{"compound": "CaCu6Si2", "space_group": "P4/mmm, No. 123", "method": "r2SCAN", "ΔEf [eV per atom]": -0.21}